With GGA-PBEsol, we obtain for Rb2LaBiTe2S2 in P2/m a volume of the unit cell of 275.1 Å³ and a number of formula units Z of 1.
Calculations on CsGaTe2 in P-1 with PET-OMAD-S (machine-learned potential) (remark: doubtful) yield a volume of the unit cell of 311.5 Å³ and a number of formula units Z of 2.
With r2SCAN+rVV10, we obtain for magnesium tetrachloroaluminate in C2/c a volume of the unit cell of 1113 Å³, a number of formula units Z of 4 and a volume per atom of 25.30 Å³.
Calculations on TlCo2Se2 in I4/mmm with GGA-PBEsol yield a volume of the unit cell (Z = 2) of 188.7 Å³.
With GGA-PBE, we obtain for GeSiCSn in P3m1 a volume of the unit cell of 152.3 Å³, a number of atoms in the cell of 8 and a volume per atom of 19.04 Å³.
Calculations on Cu3Zn2S4 in Pm with r2SCAN meta-GGA yield a volume of the unit cell of 318.2 Å³, a number of formula units Z of 2 and a volume per atom of 17.68 Å³.
Calculations on Fe2Co5 in I4/mmm with DFT-LDA (remark: doubtful) yield a volume of the unit cell of 136.4 Å³, a number of formula units Z of 2 and a volume per atom of 9.743 Å³.
With DFT-LDA, we obtain for Fe3HgC in Pm-3m (remark: doubtful) a volume of the unit cell (5 atoms) of 54.44 Å³.
Calculations on Rb2ZrClI2Br3 in Fmm2 with mBEEF yield a volume of the unit cell (36 atoms) of 1402 Å³.
Calculations on MoRuSi in I4mm with optB88-vdW yield a volume of the unit cell (6 atoms) of 83.58 Å³.
With GGA-PBEsol, we obtain for CoPdSi2 in P21 a volume of the unit cell of 97.43 Å³ and a number of atoms in the cell of 8.
With r2SCAN meta-GGA, we obtain for SrNiH3 in Pm-3m a volume of the unit cell (Z = 1) of 48.85 Å³.
Calculations on zinc-blende AlP in F-43m with r2SCANh yield a volume of the unit cell (8 atoms) of 164.1 Å³.
Calculations on Sr2Gd2Lu2NiTe5 in Cm with r2SCAN meta-GGA yield a volume of the unit cell of 750.5 Å³, a number of formula units Z of 2 and a volume per atom of 31.27 Å³.
With r2SCAN meta-GGA, we obtain for InGa2BP4 in R3m a volume of the unit cell (hexagonal axes) of 465.4 Å³ and a number of atoms in the cell of 24.
With r2SCAN+rVV10, we obtain for NbWS4 in Pmma a volume of the unit cell (12 atoms) of 226.4 Å³.
Calculations on PbHgS2 in P4/mmm with r2SCAN meta-GGA yield a volume of the unit cell of 197.9 Å³, a number of atoms in the cell of 8 and a volume per atom of 24.74 Å³.
Calculations on Ta2Au3 in P4/nmm with BEEF-vdW yield a volume of the unit cell of 180.4 Å³ and a number of formula units Z of 2.
With r2SCAN+U, we obtain for La3Cu28NbO48 in P1 a volume of the unit cell (Z = 1) of 772.8 Å³.
Calculations on Ca4SSe3 in P4/mmm with TM yield a volume of the unit cell of 200.3 Å³ and a number of formula units Z of 1.
With r2SCAN+U+rVV10, we obtain for sodium sulphite in P-3 a volume of the unit cell (12 atoms) of 152.6 Å³ and a volume per atom of 12.72 Å³.
Calculations on LiAlSi in P4/nmm with r2SCAN meta-GGA yield a volume of the unit cell (Z = 2) of 106.6 Å³.
Calculations on BaAg2P2 in I4/mmm with MS1 yield a volume of the unit cell of 213.2 Å³, a number of formula units Z of 2 and a volume per atom of 21.32 Å³.
Calculations on Mg4Pd2In5 in P2/m with r2SCAN meta-GGA yield a volume of the unit cell of 230.4 Å³, a number of atoms in the cell of 11 and a volume per atom of 20.95 Å³.